First-principles data

formula & symmetry & case & functional & remark & result & measured \\
\hline
In2Ga2AsBi3 & Pmm2 & - & PET-OMat-S (machine-learned potential) & - & V/N 34 A^3/atom & - \\
Ti4CoZn & P4/mmm & - & DFT (r2SCAN) & - & density of electronic states at ε$_F$ 0.54 per eV per atom & - \\
Mg2Pb2SnS5 & R3m & +1.2% uniaxial strain along [0001] & DFT (r2SCAN) & - & avg. transverse strain ε$_T$ -0.386 % & - \\
Ti$_4$W$_4$C$_5$ & R3m, rhombohedral & Hf substitutional on Ti (3-fold site), 1 in 8 & DFT-LDA & - & near-Fermi-level density of states (DOS, window half-width ≈ 0.4 eV) 0.470 states/eV per atom & - \\
lithium aluminum diselenide (LiAlSe2) & No. 122 & uniaxial strain ε = -2.4% along [100] & hybrid DFT (HSE06) & - & unit-cell parameter c 10.91 Å; mass per unit volume 3.471 g/cc; average nearest-neighbour interatomic distance 2.428 Å; shortest bond length from Li to its first coordination sphere 2.539 Å; longest Li bond length in the first coordination shell 2.540 Å; avg. transverse strain ε$_T$ 0.812 % & - \\
GeF$_3$ & P4$_2$/mcm, tetragonal & - & hybrid DFT (HSE06) & - & calculated minimum direct band gap 5.42 eV; calculated E$_g$^SOC 5.41 eV & - \\
ε-iron monosilicide & P2$_1$3, cubic & - & r2SCANh & in its own antiferromagnetic order & magnetic moment per atom 0.0 μB/atom & FeSi (phase not stated): saturation moment per atom 0.1 μB (5 K, disordered alloy, per Fe atom, magnetisation measurements) \\
Sr$_3$BCNCl$_2$ & Pnma, orthorhombic & - & DFT (r2SCAN) & - & formation energy -1.6 eV/atom & - \\
Sb11S18 & P1 & - & r2SCAN+rVV10 & - & 11 component of the elastic stiffness tensor in Voigt notation 32.9 GPa; 12 component of the elastic stiffness tensor in Voigt notation 10.8 GPa; 13 component of the elastic stiffness tensor in Voigt notation 14.8 GPa; 22 component of the elastic stiffness tensor in Voigt notation 35.9 GPa; 23 component of the elastic stiffness tensor in Voigt notation 9.0 GPa; 33 component of the elastic stiffness tensor in Voigt notation 44.6 GPa & - \\
AuAg$_3$ & Pmm2, orthorhombic & - & SCAN+rVV10 & doubtful & near-Fermi-level density of states (DOS, window half-width ≈ 0.2 eV) 0.297 states/eV per atom; Fermi velocity averaged over the Fermi surface 10.93 10⁵ m/s & - \\
a-Ge$_{10}$As$_5$Se$_{45}$Te$_{40}$ & - & - & r2SCAN+rVV10 & a learned potential made the glass & harmonic lattice specific heat C$_V$ at 500 K 0.252 kJ/(kg K); harmonic lattice specific heat C$_V$ at 600 K 0.253 kJ/(kg K) & - \\
MgGa$_2$GeN$_4$ (130) & Cmc2$_1$, orthorhombic & - & DFT (r2SCAN) & - & E$_{surf}$ 1.8 J/m2 & - \\
amorphous 78ZrO$_2$-22SiO$_2$ (mol%) & - & - & r2SCAN with HSE06's shift & a learned potential made the glass & calculated Tauc band gap 5.300 eV; refractive index n at λ = 633 nm 2.054 & - \\
Mg$_2$Cd$_2$Te$_3$Se (101) & C2, monoclinic & terminated by Mg$_2$Cd$_2$Te$_3$Se over Mg$_2$Cd$_2$Te$_3$Se & r2SCAN+rVV10 & - & directionally averaged tensile surface stress 0.2 N/m & - \\
MnNiAs$_4$ & P2/m, monoclinic & - & DFT (r2SCAN) & - & 11 component of the elastic stiffness tensor in Voigt notation 171 GPa; 12 component of the elastic stiffness tensor in Voigt notation 80.8 GPa; 13 component of the elastic stiffness tensor in Voigt notation 52.3 GPa; 22 component of the elastic stiffness tensor in Voigt notation 85.9 GPa; 23 component of the elastic stiffness tensor in Voigt notation 34.7 GPa; 33 component of the elastic stiffness tensor in Voigt notation 216 GPa & - \\
CoPd$_3$ (102) & P4/mmm, tetragonal & terminated by Pd over CoPd & DFT (r2SCAN) & - & E$_{surf}$ 1.6 J/m2 & - \\